Calculated properties

LiBa2B5O10 [P21/m], at 600 K
functional: r2SCAN
median free path ℓ of the phonons that carry heat: 3.4 nm
v_median of heat-carrying phonons: 2.2 km s⁻¹
median τ_ph (heat carriers): 2.0 ps

Mn5Ga2Pb [I-4m2]
functional: HSE06
remark: not the ground state
volume per atom: 18.3 A^3/atom

Fe7Al2 [P-3m1], (0001) biaxial strain, ε_∥ = +3.6%, ε_⊥ = 0
functional: EAM (force field)
wavenumber of the lowest-lying optical phonon at the Brillouin zone centre (negative if imaginary): 105.5 cm⁻¹

Li3V2O4F2 [P21/m]
functional: HSE06
calculated smallest direct band-gap energy E_g,dir: 1.82 eV

Sr2LaNpP4 [P2/m]
functional: r2SCAN+rVV10
magnetic moment: 0.00 μB per atom

TiPt4Al3 [Pmma]
functional: r2SCAN
R at λ = 450 nm: 49 %
R at λ = 550 nm: 52 %
R at λ = 633 nm: 53 %
R at λ = 650 nm: 54 %

Na3Sc(BO3)2 [P21/c]
functional: r2SCAN
hole band mass in a direction inclined at 12° to [100]: 1.6 m0
effective mass of holes in the b direction: 1.9 m0
m_h at 12° to the (001) plane normal: 20 m0

SrMgAg2Zn2 [P-3m1]
functional: r2SCAN
Re(ε) at 633 nm: -13
imaginary permittivity ε″ at 633 nm: 11

AgTa0.25Sb0.75O3/YScO3 on KTaO3(001)
functional: a dielectric-dependent hybrid + spin-orbit coupling
ΔE_v (AgTa0.25Sb0.75O3 relative to YScO3): 0.513 eV
calculated bandgap of AgTa0.25Sb0.75O3: 1.882 eV
calculated bandgap of YScO3: 6.529 eV

ThCr2Ge2 [I4/mmm], (103) surface, ending in Cr over Ge
functional: r2SCAN
workfunction: 3.93 eV

OsTe2 [Pnnm]
functional: r2SCAN
enthalpy of formation: -0.15 eV atom⁻¹

AgBi2CuO2S2 [P-4m2]
functional: r2SCAN
remark: has imaginary modes
high-frequency dielectric constant: 10.1
refr. index: 3.18
birefringence: 0.165
electronic zero-frequency reflectivity R(0): 0.272
electronic contribution to the polarizability: 24.4 Å³ per formula unit
largest ω_LO among the polar modes: 513 cm⁻¹

BaMgSi3 [I-4m2]
functional: HISS
wavenumber of the lowest-lying optical phonon at the Brillouin zone centre (negative if imaginary): 119.2 cm⁻¹

Li4ThSe4 [C2/m]
functional: r2SCAN shifted to the HSE06 gap
n at 589 nm along the indicatrix axis 47° from the crystallographic c axis: 2.34
principal refractive index at 589 nm (11° from a): 2.35
refractive index at 589 nm for light polarized along b: 2.41

Ba2CeCo2O6 [C2/m]
functional: r2SCAN+U
Co quadrupolar coupling constant C_Q (absolute value): 37.3 MHz
position of the highest-frequency peak in the cobalt NQR spectrum: 7.99 MHz

Mn2IrCo2CuAl2 [Fmm2]
functional: SevenNet-0 (machine-learned potential)
volume per atom: 12.7 A^3/atom

BaSr2Mg [P4mm]
functional: r2SCAN
average Bader volume of Ba: 42.9 Å^3
average Bader volume of Sr: 48.4 Å^3
average Bader volume of Mg: 57.8 Å^3

LiK2AgO2 [I4/mmm]
functional: PET-OMat-S (machine-learned potential)
bulk modulus B_0: 32 GPa

ZrVO4 [P2/c]
functional: r2SCAN+U
c_v at 298 K: 0.531 J/g·K

WZ GaAs
functional: r2SCAN
average Bader volume of Ga: 16.6 Å^3
average Bader volume of As: 28.9 Å^3

In2BSb3 [P3m1]
functional: r2SCAN
enthalpy of formation: 0.21 eV atom⁻¹

Y2GeO5 [C2/c], at 300 K
functional: r2SCAN
lattice thermal conductivity along the a axis within a single 100 nm grain: 2.4 W/(m·K)
lattice thermal conductivity along the b axis within a single 100 nm grain: 2.7 W/(m·K)
intragranular κ_lat along the c axis (grain size 100 nm): 2.3 W/(m·K)

C14H16N2NiO6 [P21/c]
functional: r2SCAN+rVV10
Ni quadrupolar coupling constant C_Q (absolute value): 24.0 MHz
position of the highest-frequency peak in the nickel NQR spectrum: 13.5 MHz

Sr2AmO4 [Pbam]
functional: r2SCAN
magnetic moment: 0.00 μB per atom